| formula | method | result |
|---|---|---|
| cubic Li2Te (110)/cubic Na2Se (110) interface, lattice match 3 | r2SCAN+rVV10 with HSE06 band edges | band offset VBM(Li2Te) − VBM(Na2Se) 0.886 eV; band offset CBM(Li2Te) − CBM(Na2Se) 0.858 eV |
| cubic ZnSe (110)/pyrochlore-type La2Zr2O7 (110) interface | r2SCAN+rVV10 with HSE06 band edges | band offset VBM(ZnSe) − VBM(La2Zr2O7) 2.09 eV; band offset CBM(ZnSe) − CBM(La2Zr2O7) -1.12 eV |